formula  space group  theory  result
IrCu7  P4/mmm  DFT (LDA)  density of states within about 0.2 eV of the Fermi level 0.454 states/eV per atom
triclinic ZnSnF4  P1, #1  DFT (r2SCAN)  elastic constant (C44) 6.2 GPa; elastic constant (C55) 21.5 GPa; elastic constant (C66) 26.2 GPa; elastic constant (C14) 3.3 GPa; elastic constant (C15) -0.7 GPa; elastic constant (C16) 2.0 GPa